Computed values

Compound, Symmetry, Case, Functional, Remark, Result
alpha-Al2O3, -, defect pair of a F atom occupying an O lattice site and a La atom occupying an Al lattice site, PBE0, -, binding energy (positive if they attract) (F_O(+1) + La_Al(+1) → F_O–La_Al(+2)) 0.15 eV; binding energy (positive if they attract) (F_O(+1) + La_Al(0) → F_O–La_Al(+1)) 0.43 eV; binding energy (positive if they attract) (F_O(-1) + La_Al(0) → F_O–La_Al(-1)) 1.56 eV
monoclinic HfO2, P2_1/c, defect pair of a Sr atom occupying a Hf lattice site and an Y atom occupying a Hf lattice site, HSE06 hybrid DFT, -, binding energy (positive if they attract) (Sr_Hf(-2) + Y_Hf(-1) → Sr_Hf–Y_Hf(-3)) -0.35 eV
wurtzite GaN, -, defect pair of a Ca atom occupying a Ga lattice site and a P atom occupying a N lattice site, HSE06 hybrid DFT, Ca_Ga–P_N(+5) can rearrange into a lower defect; Ca_Ga–P_N(+5) may not be converged; Ca_Ga–P_N can rearrange into a lower defect, binding energy (positive if they attract) (Ca_Ga(+1) + P_N(+1) + 3 h⁺ → Ca_Ga–P_N(+5)) 2.86 eV
HfO4Zr, Pc, "defect pair of a La atom occupying a Hf lattice site and a Mg atom occupying a Hf lattice site, long-range-ordered alloy", HSE06 hybrid DFT, the host may rearrange around La_Hf–Mg_Hf(+2); the host may rearrange around La_Hf(+2); the host may rearrange around Mg_Hf(+1); a lower state of Mg_Hf(+1) may be missing, binding energy (positive if they attract) (Fermi level at the host's own trapped hole's level) 0.90 eV
beta-Ga2O3, C2/m, C on O's site next to Li on Ga's site, PBE0, C_O–Li_Ga(-2) has rearranged away from the named sites, binding energy (positive if they attract) (C_O(0) + Li_Ga(-2) → C_O–Li_Ga(-2)) -0.34 eV
h-BN, P6_3/mmc, defect pair of a Be atom occupying a B lattice site and a C atom occupying a B lattice site, HSE06 hybrid DFT, -, binding energy (positive if they attract) (Fermi level at the valence band's top) 0.76 eV; binding energy (positive if they attract) (Fermi level at mid-gap) 1.45 eV; binding energy (positive if they attract) (Fermi level at the conduction band's bottom) 0.06 eV; binding energy (positive if they attract) (between neutral defects) 4.39 eV
c-Si, -, defect pair of substitutional B and Ni in an interstitial position, HSE06 hybrid DFT, -, binding energy (positive if they attract) (B_Si(-1) + Ni_i(0) + h⁺ → B_Si–Ni_i(0)) 0.62 eV; binding energy (positive if they attract) (B_Si(-1) + Ni_i(0) → B_Si–Ni_i(-1)) 0.09 eV
monoclinic GaInO4Zn, P2/m, "defect pair of antisite Zn on the Ga sublattice and a Ga monovacancy, long-range-ordered alloy", r2SCAN meta-GGA, the host may rearrange around Zn_Ga–v_Ga(0); the host may rearrange around v_Ga(0); v_Ga can rearrange into a lower defect, binding energy (positive if they attract) (Zn_Ga(0) + v_Ga(0) → Zn_Ga–v_Ga(0)) 0.79 eV
fluorite CaF2, -, defect pair of a Ca monovacancy and interstitial F, PBE0, the host may rearrange around v_Ca(0), binding energy (positive if they attract) (v_Ca(0) + F_i(0) → v_Ca–F_i(0)) 1.05 eV
monoclinic ZrO2, P21/c, Ta on Zr's site next to a vacancy of Zr, HSE06 hybrid DFT, the host may rearrange around Ta_Zr–v_Zr(0); the host may rearrange around v_Zr(-1); v_Zr can rearrange into a lower defect, binding energy (positive if they attract) (Ta_Zr(+1) + v_Zr(-1) → Ta_Zr–v_Zr(0)) 0.47 eV
α-quartz O2Si, -, defect pair of a B atom occupying a Si lattice site and Li in an interstitial position, r2SCAN meta-GGA, -, binding energy (positive if they attract) (B_Si(0) + Li_i(+1) → B_Si–Li_i(+1)) 0.42 eV; binding energy (positive if they attract) (B_Si(-1) + Li_i(+1) → B_Si–Li_i(0)) 1.45 eV
4H-SiC, P63mc, C on Si's site next to interstitial N, HSE06 hybrid DFT, C_Si–N_i(+2) can rearrange into a lower defect; the host may rearrange around C_Si–N_i(+2); C_Si–N_i can rearrange into a lower defect; N_i can rearrange into a lower defect, binding energy (positive if they attract) (C_Si(0) + N_i(+2) → C_Si–N_i(+2)) 3.24 eV
cubic C, Fd-3m, defect pair of substitutional Al and a monovacancy, r2SCAN meta-GGA, -, binding energy (positive if they attract) (Al_C(0) + v_C(+1) → Al_C–v_C(+1)) 7.09 eV; binding energy (positive if they attract) (Al_C(0) + v_C(0) → Al_C–v_C(0)) 7.16 eV; binding energy (positive if they attract) (Al_C(-1) + v_C(0) → Al_C–v_C(-1)) 6.73 eV; binding energy (positive if they attract) (Al_C(-1) + v_C(-1) → Al_C–v_C(-2)) 6.11 eV
bixbyite In2O3, Ia-3, defect pair of a C atom occupying an O lattice site and an O monovacancy, r2SCAN meta-GGA, the host may rearrange around C_O–v_O(+4), binding energy (positive if they attract) (C_O(+2) + v_O(+2) → C_O–v_O(+4)) -0.09 eV
zinc-blende InP, F-43m, O on P's site next to S on P's site, r2SCAN meta-GGA, -, binding energy (positive if they attract) (O_P(+1) + S_P(+1) → O_P–S_P(+2)) -0.25 eV
zinc-blende AsGa, F-43m, defect pair of a Be atom occupying a Ga lattice site and a Be atom occupying a Ga lattice site, HSE06 hybrid DFT, -, binding energy (positive if they attract) (Be_Ga(-1) + Be_Ga(-1) → Be_Ga–Be_Ga(-2)) -0.32 eV